Computed values

Pt2Pd3 (I4/mmm)
functional: r2SCAN
cell volume V: 150.2 Å³
number of atoms in the cell: 10
volume per atom: 15.02 Å³

SrAl2ZrO6 (R32)
functional: rigid-ion Morse (force field)
cell volume V (hexagonal axes, Z = 3): 311.9 Å³

WMoPt4 (P4/mmm)
functional: MACE-MPA-0 (machine-learned potential)
cell volume V: 93.67 Å³
number of formula units Z: 1
volume per atom: 15.61 Å³

TbRu2Ge2 (I4/mmm)
functional: r2SCAN
cell volume V (10 atoms): 176.4 Å³